crystal, space group, functional, result
FeCoPt, I4mm, r²SCAN, site moments (Fe) 3.16 μB; site moments (Co) 2.03 μB; site moments (Pt) 0.42 μB
intermetallic Ti6MnCo5, "Immm, #71", r²SCAN, site moments (Mn) 0.54 μB
potassium magnesium molybdenum chloride (KMgMoCl6), "P-31c, #163", r²SCAN+U+rVV10, site moments (Mo) 2.16 μB
C13H18Cl2FeN4O, "P1, #1", r²SCAN+rVV10, site moments (Fe) 3.41 μB; site moments (O) 0.04 μB
rubidium actinium cobalt oxide (RbAc2CoO5), "P4/mbm, #127", r²SCAN+U, site moments (Co) 1.74 μB
manganese cobalt silicide (Mn3CoSi), "P2_13, #198", r²SCAN, site moments (Co) 0.53 μB; site moments (Si) -0.06 μB
rubidium bismuth plutonium selenide (Rb4BiPu3Se8), "R-3m, #166", r²SCAN+rVV10, site moments (Pu) 4.85 μB
Hg2USe2, C2/m, r²SCAN+rVV10, site moments (U) 2.34 μB; site moments (Se) -0.07 μB
C6H22CuN4O8, "P-1, #2", r²SCAN+rVV10, site moments (Cu) 0.64 μB
intermetallic FeCoPt2, "P4/mmm, #123", r²SCAN, site moments (Fe) 3.37 μB; site moments (Co) 2.12 μB; site moments (Pt) 0.38 μB
strontium copper iron oxide (Sr10CuFe4O20), "I4/m, #87", r²SCAN+U, site moments (Cu) -0.81 μB; site moments (Fe) 3.20 μB
Rb2CmBr6, "P-3m1, #164", r²SCAN+rVV10, site moments (Cm) 6.54 μB; site moments (Br) -0.11 μB
rubidium cerium copper telluride (Rb2CeCu3Te5), "C2/m, #12", r²SCAN+rVV10, site moments (Ce) 0.92 μB
intermetallic TaCo, "P6_3/mmc, #194", r²SCAN, site moments (Co) 0.35 μB
CaCo5Zn7, Imm2, r²SCAN, site moments (Ca) -0.06 μB
chromium platinum phosphide (Cr3PtP4), "Pm, #6", r²SCAN, site moments (Pt) 0.11 μB
Ce2PaO6, P-3m1, r²SCAN, site moments (Ce) 0.50 μB
intermetallic CrZn2Al8, "C2/m, #12", r²SCAN, site moments (Cr) 2.80 μB
rubidium sodium copper fluoride (RbNa4Cu3F12), "Im-3, #204", r²SCAN, site moments (Cu) 0.51 μB; site moments (F) 0.04 μB
intermetallic CaYZnIn, "P4mm, #99", r²SCAN, site moments (Y) 0.11 μB
Pb8MnFe2F24, P21/c, r²SCAN+U, site moments (Mn) -4.18 μB; site moments (Fe) 4.06 μB
potassium copper iron chloride (K3Cu2FeCl9), "P-3m1, #164", r²SCAN+U, site moments (Cu) -0.25 μB; site moments (Fe) 3.96 μB
europium silver titanium oxide (EuAgTiO4), "Pbcm, #57", r²SCAN, site moments (Eu) 5.95 μB
rubidium lanthanum plutonium oxide (Rb2La2PuO6), "C2/m, #12", r²SCAN+U, site moments (Pu) 3.55 μB